* Ba₂O₆SbTl (I4/m): r²SCAN volume of the conventional unit cell (20 atoms) 298.7 Å³
* Co4Mn3Fe (Im-3m): SevenNet-l3i5 (machine-learned potential) volume of the conventional unit cell (16 atoms) 171.8 Å³
* SnHf2SiO8 (Pm): GGA-PBEsol volume of the conventional unit cell 134.0 Å³, number of formula units Z 1, volume per atom 11.17 Å³
* BaLu3Ir4 (P4/mmm): r²SCAN volume of the conventional unit cell (8 atoms) 161.0 Å³, volume per atom 20.13 Å³